{"formula": "manganese(II) niobate (MnNb2O6)", "sg": "P-31m, No. 162", "xc": "r2SCAN+U", "cell volume V (9 atoms) [Å³]": 108.2}
{"formula": "InHf2Ti", "sg": "P4/mmm", "xc": "r2SCAN+SOC", "cell volume V (4 atoms) [Å³]": 83.04}
{"formula": "CsCl-type RuGa", "xc": "AM05", "cell volume V [Å³]": 26.62, "number of formula units Z": 1}
{"formula": "ordered Ga0.5Al0.5As", "sg": "P2_1/m, No. 11", "xc": "PET-OMAD-S (machine-learned potential)", "cell volume V [Å³]": 186.9, "number of atoms in the cell": 8}
{"formula": "SrCoPd", "sg": "C2/m", "xc": "r²SCAN", "cell volume V (156 atoms) [Å³]": 3362}
{"formula": "K2NiF4-type Ba2ZrO4", "xc": "r²SCAN", "cell volume V (14 atoms) [Å³]": 237.3}
{"formula": "Tl2RuCl2Br4", "sg": "C2/m", "xc": "MACE-MPA-0 (machine-learned potential)", "cell volume V (18 atoms) [Å³]": 578.3}
{"formula": "K7NaS4", "sg": "P-43m, No. 215", "xc": "DFT-LDA", "cell volume V [Å³]": 355.5, "number of formula units Z": 1}